When a hydrogen interstitial in ZnBeSe2 in I-42d (under the most favorable growth conditions for the defect) is calculated with r2SCAN with HSE06 band edges, the formation energy with Fermi level at valence band top (charge +1) is 0.87 eV and the formation energy with Fermi level at valence band top (charge -1) is 4.13 eV.

We ran r2SCAN with HSE06 band edges on a substitutional carbon impurity at the phosphorus site in BeCdSi2P4 in I-4 (under the most favorable growth conditions for the defect) and found that its formation energy with Fermi level at valence band top (charge +1) is 2.72 eV, its formation energy with Fermi level at valence band top (charge 0) is 2.74 eV and its formation energy with Fermi level at valence band top (charge -1) is 2.79 eV.

We ran r2SCAN with HSE06 band edges on a silver vacancy defect in K2Ag4S3 in C2/m (4i, frac. coords. 0.49 0 0.62, growth conditions minimizing the defect's E_form) and found that its formation energy with Fermi level at valence band top (charge 0) is 0.37 eV and its formation energy with Fermi level at valence band top (charge -1) is 0.40 eV.

We ran r2SCAN+rVV10 with HSE06 band edges on a hydrogen interstitial in SiSeS in C2/m (under the most favorable growth conditions for the defect) and found that its formation energy with Fermi level at valence band top (charge +1) is 0.41 eV, its formation energy with Fermi level at valence band top (charge 0) is 2.63 eV and its formation energy with Fermi level at valence band top (charge -1) is 3.95 eV.